Calculated properties

Crystal; Space group; Case; Theory; Remark; Result
Sr(ClO2)2; Ccce; -; r2SCAN+rVV10; -; "m*_DOS,h 5.4 mₑ; effective valence band density of states (300 K) 3.2e+20 cm^-3; splitting of the top two valence bands 0.00 eV"
BiCdS2Br; C2/m; interstitial H; HSE06; further charges may be stable; "(-/+) level relative to the valence band maximum 2.17 eV; (-/+) level's depth below the conduction band minimum 0.41 eV"
Rb3Mg2PaO6; C2/m; -; r2SCAN+SOC; -; r²SCAN energy gap with spin-orbit interaction 3.39 eV
Ca2Mg3Ir; P6_3/mmc; Zr at the Ca position, 1 out of 12; r²SCAN; -; energy of substitution 0.1 eV
ErRh3Si2; P6/mmm; -; r²SCAN; -; "unscreened Drude plasma frequency ħω_p 5.06 eV; lowest principal unscreened plasma frequency 2.84 eV; lowest plasmon energy ħω_pl 19.17 eV; αs (opaque sample) 38 %; T_lum (film thickness 10 nm) 27 %; width of the hyperbolic region 0.00 eV"
CuTaF6; R-3; -; r²SCAN; -; "average volume of copper atoms by Bader partitioning 11.7 Å3; average volume of tantalum atoms by Bader partitioning 8.9 Å3; average volume of fluorine atoms by Bader partitioning 15.1 Å3"
Sc2SiO5; I4_1/amd; hole transport; HSE06+SOC; -; "peak thermoelectric power factor per relaxation time at room temperature 28 ×10¹⁰ W/(m K² s); peak thermoelectric power factor per relaxation time at 600 K 46 ×10¹⁰ W/(m K² s); peak thermoelectric power factor per relaxation time at 900 K 53 ×10¹⁰ W/(m K² s)"
Ca2Pd2In; Cmmm; -; r²SCAN; -; "width of the hyperbolic region 0.00 eV; mean imaginary dielectric constant ε₂ due to interband transitions at wavelengths of 800 to 2500 nm 16"
Ba2V2O7; P-1; -; r²SCAN; -; "shear modulus μ 25.1 GPa; Young's modulus 66.4 GPa; Poisson ratio 0.32; mass per unit volume 4.57 g cm⁻³; bulk modulus (K) 61.3 GPa; universal elastic anisotropy (AU) 0.98"
Ag2InGaS4; I-4; -; the study of doping limits (r2SCAN+rVV10, against HSE06's band edges); -; "depth of the n-type pinning level below the bottom of the conduction band 0.27 eV; p-type doping limit above the VBM 0.12 eV"
La2YSi2; P4/mbm; -; r²SCAN; -; "average volume of lanthanum atoms by Bader partitioning 24.2 Å3; average volume of yttrium atoms by Bader partitioning 23.5 Å3; average volume of silicon atoms by Bader partitioning 33.1 Å3"
D022 CrNi3; -; -; r²SCAN; -; "Im ε_inter at ħω = 3 eV 20; Im ε_inter at ħω = 5 eV 6.0"
YNiGa4; Cmcm; (010)-oriented surface, half a plane of Ga termination above Ga; r²SCAN; -; half the trace of the surface stress tensor (tensile positive) 1.1 N/m
Mo2Be3B2; C2/m; -; r²SCAN; -; "Fermi-level DOS projected onto Mo 4d orbitals (per eV per Mo atom) 0.67; Fermi-level DOS projected onto B 2p orbitals (per eV per B atom) 0.076"
Y3CuO6; P-1; Y vacancy, site 2i at 0.39 0.47 0.73; r2SCAN with HSE06 band edges; further charges may be stable; "0–0 transition energy for hole capture starting from charge state -1 1.22 eV; reorganization energy for hole capture by the q = -1 defect 0.50 eV; classical barrier for nonradiative hole capture in charge state -1 0.27 eV; luminescence band maximum for radiative capture of a hole by the defect with charge -1 0.73 eV"
Hf2ZrNbN4; Pmmm; -; PBEsol; -; D(E) averaged from about 0.2 eV below to about 0.2 eV above EF 0.327 states/eV per atom
m-HfO2; -; defect pair of an O vacancy defect and Lu at the Hf position; r²SCAN; -; "pair binding energy ((Lu_Hf-Vac_O)⁺ from Lu_Hf⁻ + Vac_O²⁺, positive if bound) 0.74 eV; pair binding energy ((Lu_Hf-Vac_O)⁰ from Lu_Hf⁻ + Vac_O⁺, positive if bound) 0.48 eV; pair binding energy ((Lu_Hf-Vac_O)⁻ from Lu_Hf⁻ + Vac_O⁰, positive if bound) 0.00 eV; pair binding energy ((Lu_Hf-Vac_O)²⁻ from Lu_Hf⁻ + Vac_O⁻, positive if bound) -0.28 eV"
LaCuOTe; P4/nmm; (001)-oriented surface, half a plane of Cu termination above Te; r²SCAN; -; surface energy per unit area 0.7 J/m²
TaPt; Pmma; -2% uniaxial deformation along [001]; HSE06; -; lowest ω_opt(Γ) (< 0 if imaginary) 49.95 cm⁻¹
Cu2CdGeTe2S2; C2; -; the study of doping limits (r2SCAN, against HSE06's band edges); -; "depth of the n-type pinning level below the bottom of the conduction band 0.41 eV; p-type doping limit above the VBM 0.00 eV"
polar orthorhombic ZrO2; -; Zn at the Zr position, in the growth environment that most promotes this defect; r2SCAN with HSE06 band edges; further charges may be stable; "defect formation energy ΔHD,q (q = 0, EF = EV) 3.48 eV; defect formation energy ΔHD,q (q = -2, EF = EV) 6.07 eV"
FeNi4Ir; Cmmm; -; r²SCAN; metallic, and in good metals electrons carry most of the heat; "B/G 2.13; compressional wave velocity 5.66 km/s; transverse sound velocity 3.04 km/s; mean sound velocity vm 3.40 km/s; Debye temp. 448 K; minimum phonon thermal conductivity 1.3 W/m·K"
Ta2NiAl3; P63/mmc; -; r2SCAN+rVV10; -; atomic volume 14 A^3/atom
amorphous La46Ti28Ge26 oxide; -; -; r²SCAN; a learned potential made the glass; ε(0) 18.700
Ba3Ga2Al3; P6_3/mmc; -; r²SCAN; -; "shear modulus μ 23.4 GPa; Young's modulus 58.3 GPa; Poisson ratio 0.25; mass per unit volume 4.66 g cm⁻³; bulk modulus (K) 38.6 GPa; universal elastic anisotropy (AU) 0.24"
Y4Te3Se; Cmmm; -; r2SCAN+rVV10; -; "lightness in the CIE L*a*b* color space 66; CIE 1976 a* coordinate 6; color parameter b* 32; chroma in the CIE L*a*b* colour space 32"
LaRhIrO6; P-31c; -; r²SCAN; -; "B/G 3.29; compressional wave velocity 5.37 km/s; transverse sound velocity 2.50 km/s; mean sound velocity vm 2.81 km/s; Debye temp. 352 K; minimum phonon thermal conductivity 1.0 W/m·K"
V2Pd8Al; C2/m; -; r²SCAN; -; "shear modulus μ 58.9 GPa; Young's modulus 159 GPa; Poisson ratio 0.35; mass per unit volume 10.1 g cm⁻³; bulk modulus (K) 175 GPa; universal elastic anisotropy (AU) 1.3"
Pd2ZrGa; Fm-3m; -; PBEsol; -; atomic volume 16 A^3/atom
TlGa11Sb12; P3m1; -; r2SCAN+rVV10; -; magnetic moment per atom 0.0 μB per atom
InSbS3; Pnma; -; r²SCAN; -; "fixed-lattice dE_CBM/dT at room temperature -0.33 meV/K; CBM ZPR (fixed lattice) -67 meV; conduction band edge shift at room temperature (fixed lattice) -138 meV"
AgMnO2; C2/m; -; r2SCAN+U; -; cV(298 K) 0.409 J/(g K)